Simulation summary

| Compound | Symmetry | Case | Theory | Remark | Result |
|---|---|---|---|---|---|
| Rh₂Ca₂Si | C2/c | - | DFT-r2SCAN | - | plasma frequency 2.79 eV; rms Fermi velocity 3.38 ×10⁵ m/s; resistivity times mean free path 23.6 ×10⁻¹⁶ Ω m²; lowest plasma frequency 1.71 eV; highest plasma frequency 3.78 eV; resistivity times mean free path along best axis 13.9 ×10⁻¹⁶ Ω m² |
| Cd2SeS | P-4m2 | S vacancy | r2SCAN+rVV10 with HSE06 band edges | - | transition level above valence band (+2/0) 1.06 eV; transition level below conduction band (+2/0) 0.70 eV |
| Co4PdPt3 | Cm | +0.75% shear strain between [100] and [010] | DFT-PBEsol | - | net moment 1.1 μB per atom |
| hexagonal MoS₂ (0001) deposited on tetragonal Sr₃Ti₂O₇ (001) | - | - | r2SCAN+rVV10 with HSE06 band edges | - | valence offset (film less substrate) -0.331 eV; conduction offset (film less substrate) -2.34 eV |
| Sn₂InTe₂Se | Imm2 | - | DFT-r2SCAN | - | volume 30 Å³ per atom |
| Bi₂AuBa₅O | P4/mmm | - | r2SCAN+rVV10 | - | mean interband ε2 from 800 to 2500 nm 3.1 |
| indium gallium zinc oxide | P2/m | N-for-O substitution, alloy with ordered site occupancy | DFT-HSE06 | N_O(+5) may not be converged; N_O(+4) may not be converged | transition level above valence band (+5/+4) 0.19 eV; transition level below conduction band (+5/+4) 2.79 eV |
| HfLaSbO₆ | P312 | - | DFT-r2SCAN | - | mean on site force constant (La) 143 N/m; mean on site force constant (Hf) 382 N/m; mean on site force constant (Sb) 590 N/m; mean on site force constant (O) 204 N/m |
| VMnMg₃O₅ | Cm | - | r2SCAN+U | - | largest atomic moment 4.20 μB; magnetisation 0.00 T; lead of parallel spins over the best other order -118 meV per magnetic atom |
| TaIrSi | Pnma | holes | HSE06 + spin-orbit coupling | - | Seebeck coefficient at 900 K (doping 1e+18 per cm³) -8 μV/K; Seebeck coefficient at 900 K (doping 1e+19 per cm³) -8 μV/K; Seebeck coefficient at 900 K (doping 1e+20 per cm³) -7 μV/K; Seebeck coefficient at 900 K (doping 1e+21 per cm³) 1 μV/K |
| (310)-oriented Sn₆ZnMg₅Sb₁₂ surface | P1 | - | DFT-r2SCAN | - | surface energy 0.5 J/m² |
| MoV₄ | R-3m | - | DFT-r2SCAN | - | nearest neighbours (V–Mo) 2.57 Å; nearest neighbours (V–V) 2.57 Å |
| Ba3SnN | Pm-3m | - | r2SCAN + spin-orbit coupling | - | orbital moments (spins along a, N) -0.013 μB |
| PdMo₄Ti₅ | P4/mmm | - | DFT-r2SCAN | - | plasma frequency 5.07 eV; rms Fermi velocity 3.41 ×10⁵ m/s; resistivity times mean free path 7.21 ×10⁻¹⁶ Ω m²; lowest plasma frequency 3.33 eV; highest plasma frequency 5.74 eV; resistivity times mean free path along best axis 5.71 ×10⁻¹⁶ Ω m² |
| Al₂ZnIr₂NiTi₃ | Amm2 | - | DFT-r2SCAN | - | shear modulus 81.1 GPa; Young's modulus 212 GPa; Poisson ratio 0.31; density 8.94 g/cm³; hydrostatic bulk modulus 181 GPa; universal anisotropy index 0.04 |
| ordered In₀.₁Al₀.₉Sb | P1 | neutral vacancy on the Al sublattice (site 9 of 9), supercell of 40 atoms | DFT-r2SCAN | - | mean outward shift of the defect site's first shell of neighbours -0.246 Å; largest shift of a host atom 0.570 Å |